Simulation summary

We ran PBE on In3Ga2AlN6 [Cm] and found that its volume of the unit cell (Z = 2) is 326.1 Å³.
When HfTe2 [P-3m1] is calculated with PBE+D3(BJ), the unit cell volume (Z = 1) is 85.65 Å³.
When face-centered cubic Pm is calculated with optB88-vdW, the volume of the conventional unit cell is 132.3 Å³ and the number of atoms in the cell is 4.
When Rb2PbCd2Se4 [C2/m] is calculated with r2SCAN, the cell volume is 569.4 Å³ and the number of formula units Z is 2.
When ZrTiCo2As2 [P-4m2] is calculated with LDA, the volume of the unit cell is 88.49 Å³ and the number of formula units Z is 1.
We ran PBEsol on AuSiAs [R3m] and found that its volume of the conventional unit cell (hexagonal axes, 9 atoms) is 199.6 Å³.
We ran r2SCAN on Sn4SiGe5 [Imm2] and found that its volume of the conventional unit cell is 545.2 Å³ and its number of formula units Z is 2.
When LaNiSnSi [Cmcm] is calculated with PBEsol, the unit cell volume is 322.7 Å³, the number of atoms in the cell is 16 and the volume per atom is 20.17 Å³.
When LaY3O6 [R3] is calculated with r2SCAN, the unit cell volume (hexagonal axes, Z = 3) is 456.3 Å³.
When BaMnSb2 [I4/mmm] is calculated with PBE, the volume of the conventional unit cell (Z = 4) is 488.1 Å³.
When LaNi2Ga5 [Immm] is calculated with BLYP, the cell volume V is 297.0 Å³, the number of formula units Z is 2 and the volume per atom is 18.56 Å³.
When SrAuO2 [C2/m] is calculated with r²SCAN+D3(BJ)-ATM, the conventional cell volume (16 atoms) is 250.6 Å³ and the volume per atom is 15.66 Å³.
When CaLa3Mg4 [Pmmm] is calculated with r2SCAN, the unit cell volume is 252.7 Å³, the number of formula units Z is 1 and the volume per atom is 31.59 Å³.
When CsGaRhRuO6 [C222_1] is calculated with r²SCAN+rVV10, the cell volume is 650.0 Å³ and the number of atoms in the cell is 40.
When Ga6NP2As3 [P3m1] is calculated with GFN1-xTB (tight binding), the cell volume V (Z = 1) is 259.3 Å³.
When Cs2SiF6 [Fm-3m] is calculated with r²SCAN+rVV10, the volume of the conventional unit cell is 674.6 Å³ and the number of formula units Z is 4.
We ran PBE+D3(BJ) on CuAu-ordered Ga2AsSb and found that its volume of the conventional unit cell is 104.4 Å³ and its number of formula units Z is 1.
When Mg3In2Si3O12 [Ia-3d] is calculated with r2SCAN, the unit-cell volume (160 atoms) is 1704 Å³ and the volume per atom is 10.65 Å³.
When Ta2W3Mo4 [P-3m1] is calculated with r2SCAN, the volume of the unit cell (9 atoms) is 145.4 Å³.
When CaCu3Ti4O12 [Im-3] is calculated with PBE, the cell volume (40 atoms) is 415.2 Å³.
We ran PBEsol on BaMgTe2 [Cmcm] and found that its volume of the unit cell (16 atoms) is 569.1 Å³ and its volume per atom is 35.57 Å³.
We ran r²SCAN+rVV10 on K2Si2O5 [Fdd2] and found that its unit-cell volume is 2269 Å³ and its number of formula units Z is 16.
When YScCu2O2Te2 [P4mm] is calculated with SevenNet-0 (machine-learned potential), the volume of the unit cell (Z = 1) is 145.1 Å³ and the volume per atom is 18.14 Å³.
We ran r2SCAN on LuPtGe [Pnma] and found that its unit cell volume (Z = 4) is 222.0 Å³.